Computed values

According to SevenNet-0 (machine-learned potential), Y2OS2 (Ibam) has a Debye temperature derived from elastic moduli of 319.2 K. At the r2SCAN level, CaLu3Se4 (Cmmm) (in the CaLa3Se4 lattice) shows a Debye temperature derived from elastic moduli of 163.8 K. According to PBEsol, TaAu (P4/nmm) has a Debye temperature derived from elastic moduli of 154.4 K. At the PBEsol level, NbRh2Zn (I4/mmm) shows a Debye temperature derived from elastic moduli of 385.1 K. According to PBEsol, RbKSeS (P3m1) has a Debye temperature derived from elastic moduli of 184.9 K. At the PET-OMat-S (machine-learned potential) level, TaV4Ni (Cmmm) shows a Debye temperature derived from elastic moduli of 319.4 K. At the r2SCAN level, BaSn3S4 (Cmmm) shows a Debye temperature derived from elastic moduli of 261.9 K. At the MACE-MPA-0 (machine-learned potential) level, NiTa2O6 (Cmmm) (remark: not the ground state) shows a Debye temperature derived from elastic moduli of 477.2 K. According to PBEsol, LiNbO3 (C2/m) has a Debye temperature derived from elastic moduli of 450.9 K. In experiments on LiNbO3 (R3c), the Debye temperature is 503 K. At the PBEsol level, MgTaRu2 (P4/mmm) shows a Debye temperature derived from elastic moduli of 389.5 K. According to r2SCAN, K2PtC6N6 (P-31m) has a Debye temperature derived from elastic moduli of 161.4 K. At the PET-OMAD-S (machine-learned potential) level, InGaAlN3 (Cm) shows a Debye temperature derived from elastic moduli of 542.4 K. According to MACE-MPA-0 (machine-learned potential), NaZn2AlSe3S (Cm) has a Debye temperature derived from elastic moduli of 237.7 K. At the PBEsol level, WCuNi2 (I-4m2) shows a Debye temperature derived from elastic moduli of 340.8 K. According to PBEsol, Cr4BC (P4/mbm) (2/2 SL) has a Debye temperature derived from elastic moduli of 792.8 K. At the LDA level, Mg2ScSn (P4/mmm) shows a Debye temperature derived from elastic moduli of 400.4 K.